Calculated properties

1. theta-Al2O3 [C2/m], Ga on Al's site next to Hf on Al's site: HSE (remark: shallow levels aren't counted) most positive stable net charge 1 e, lowest stable charge state q<sub>min</sub> -1 e